Simulation summary

NdSmGeBr2 in P3m1, #156 / r²SCAN+rVV10 (remark: 4f levels left out) / energy above hull (E_hull): 1 meV atom⁻¹ / mass per unit volume: 5.69 g/cm^3
Li5Cu3Ni2O10 in P-1 / r²SCAN+U / shortest Ni–O distance: 1.86 Å / shortest Cu–O distance: 1.89 Å / shortest Li–O distance: 2.02 Å
C24H30Fe4O14 in P-1, #2 / r²SCAN+rVV10 / K/μ: 1.72 / longitudinal wave speed c_L: 5.00 km/s / shear sound velocity: 2.86 km/s / v_m: 3.18 km/s / Debye temperature T_D: 457 K / minimum lattice thermal conductivity κ_min: 1.4 W/mK
intermetallic Y5ZrZn4 in P4/mmm, #123 / r²SCAN / elastic tensor component C11: 91.4 GPa / elastic tensor component C12: 46.1 GPa / elastic tensor component C13: 49.6 GPa / elastic tensor component C33: 85.0 GPa / elastic tensor component C44: 46.7 GPa / elastic tensor component C66: 43.7 GPa
AgCN4H4 in P-1, electrons / HSE06 with spin–orbit coupling / maximum S²σ/τ at 300 K for abs(S) ≥ 100 μV/K: 11 ×10¹⁰ W/(m K² s)
intermetallic Y2Pd2Zn3 in C2/m, #12 / r²SCAN / per-atom electron population of the occupied Y(4d) states: 2.3 / normalized first moment of the occupied Y 4d projected density of states about E_F: -2.34 eV / per-atom electron population of the occupied Pd(4d) states: 9.4 / normalized first moment of the occupied Pd 4d projected density of states about E_F: -3.57 eV / per-atom electron population of the occupied Zn(3d) states: 10 / normalized first moment of the occupied Zn 3d projected density of states about E_F: -7.41 eV
Ba3MnSn2O9 (barium manganese tin oxide) in P-3m1, #164 / r²SCAN+U / rms displacement of O along c at 298 K: 0.081 Å / root mean square atomic displacement (O, ⊥ c, 298 K): 0.081 Å
CdZn2Sn3N6 (cadmium zinc tin nitride) in Pc, #7, (010) facet / r²SCAN+rVV10 / surface ionization potential: 5.10 eV